Calculated properties

According to r²SCAN+rVV10, stannite-type Cu₂ZnGeTe₄ has a relative volume increase due to zero-point motion of 0.40 % of volume, an average atomic volume at room temperature of 27.02 A^3/atom, a mass density at room temperature of 5.96 g cm⁻³, a static-lattice bulk modulus of 57 GPa, a B(0 K) of 56 GPa and a B(300 K) of 55 GPa. Experiment gives Cu2ZnGeTe4 (I-42m) a density of 6.067 g/cm³ (stannite, 300 K, X-ray).